When cubic zirconia (Fm-3m) is calculated with AM05, the cell volume is 130.1 Å³, the number of formula units Z is 4 and the volume per atom is 10.84 Å³.
We ran PET-OMat-S (machine-learned potential) on MgAgAs-type TiPtGe and found that its conventional cell volume (Z = 4) is 214.8 Å³.
When orthorhombic ordered Rb0.5Na0.5Mg0.5Zn0.5As (Pmm2) is calculated with PET-OMAD-S (machine-learned potential), the unit cell volume (6 atoms) is 151.1 Å³.
When rhombohedral Zn2AsI (R3m) is calculated with WC, the volume of the unit cell (hexagonal axes) is 320.9 Å³ and the number of atoms in the cell is 12.
We ran PBEsol on orthorhombic SnPb4Si3 (Amm2) and found that its volume of the conventional unit cell is 498.5 Å³ and its number of formula units Z is 2.
When tetragonal Ag2TlBSe4 (I-4) is calculated with r2SCAN, the unit cell volume is 385.2 Å³, the number of atoms in the cell is 16 and the volume per atom is 24.07 Å³.
We ran rVV10 on orthorhombic WTe3O12 (Pmm2) and found that its unit cell volume (16 atoms) is 197.8 Å³.
We ran PBEsol on monoclinic Zr3Nb3CN5 (Cm) and found that its cell volume V is 268.9 Å³, its number of atoms in the cell is 24 and its volume per atom is 11.20 Å³.
We ran r2SCAN on PbSe (R3m) and found that its unit cell volume (hexagonal axes) is 1238 Å³ and its number of formula units Z is 18.
When tetragonal silica (I-4) is calculated with LDA (remark: doubtful), the unit cell volume is 340.2 Å³ and the number of formula units Z is 8.
We ran HISS on rhombohedral Ti2V2C3N (R-3m) and found that its unit cell volume (hexagonal axes, 24 atoms) is 216.3 Å³ and its volume per atom is 9.011 Å³.
We ran PET-OMat-S (machine-learned potential) on TaWC (P3m1) and found that its conventional cell volume is 39.84 Å³ and its number of formula units Z is 1.